According to r²SCAN+rVV10 with HSE06 band edges, P21/m ZrS3(001) on P21/c Mg3P2O8(011) has a valence band lineup (film measured from the substrate) of 1.97 eV and a conduction band lineup (film measured from the substrate) of -3.31 eV.
According to r2SCAN, Tl3U2VS6 [C2/m] has an effective density of states in the valence band at room temperature of 2.7e+19 cm^-3, an energy separation to the next valence band of the same spin of 0.28 eV and an energy distance to the opposite-spin VBM of 1.65 eV.
At the r2SCAN level, Sr2MnPd3Sb4 [P-4m2, tetragonal] shows an abs(CQ) for Mn of 3.37 MHz and a max. NQR freq. (Mn) of 1.01 MHz.
According to r2SCAN, a neutral O vacancy in Gd3YO6 [R-3] (site 18f at 0.03 0.22 0.4, O-rich) has a formation energy before geometry optimization of 6.93 eV and a variation of the total magnetic moment of 0.0 μB.
According to r²SCAN+rVV10 with HSE06 band edges, Pnnm Pd2B(110) on I41/amd ScVO4(100) (remark: this method failed a lab check: a barrier's change between two metals on one substrate) has an electron Schottky barrier of 0.355 eV and a hole Schottky barrier of 3.78 eV.
At the r2SCAN level, a (101)-oriented surface of ZrIn3 [I4/mmm, tetragonal] (In termination above In and Zr) shows a vacuum work function of 4.1 eV.
At the PBEsol level, ordered In0.6Al0.4P0.6As0.4 [R3m, rhombohedral] shows a volume per atom of 24 Å^3/atom.
According to SOGGA, RuB [P-6m2] has an electronic DOS in a window of about ±0.2 eV centered on the Fermi energy of 0.263 states/eV per atom and a Fermi-surface average of vF of 6.827 10⁵ m/s.
Experimentally, CoTe2 (marcasite, Pnnm) has a density of 8 g/cm³ (from X-ray cell) and a cohesive energy of 3.1 eV per atom (atomization enthalpy at 298 K, emf cell). At the r²SCAN+rVV10 level, CoTe2 [P-3m1] shows a mass density of 7.74 g cm⁻³, an energy relative to the most stable decomposition products of 21 meV/atom, a cohesive energy of the solid of 3.50 eV per atom and a N(EF) of 0.45 per eV per atom.
According to r2SCAN, BaVO2(AsO4) [P21/c] (at 300 K) has a κL,a of 1.2 W/mK, a lattice thermal conductivity along the b axis of 1.7 W/mK and a phonon thermal conductivity parallel to c of 2.1 W/mK.
According to r²SCAN with spin–orbit coupling, C8H18N4O4 [P2_1/c, monoclinic] has a hole-band spin splitting of 0.00 meV, a spin-splitting coefficient αVB of 0.00 eV Å, a spin splitting of the conduction band of 0.00 meV and a linear spin-splitting coefficient of the conduction band of 0.00 eV Å.
At the r2SCAN level, La4Sn5Si2 [P2/m, monoclinic] shows a Si–Si nearest-neighbor distance of 2.38 angstrom, a nearest-neighbour bond length d(Sn–Si) of 2.71 angstrom, a Sn–Sn nearest-neighbor distance of 2.99 angstrom and a nearest-neighbour bond length d(La–Si) of 3.28 angstrom.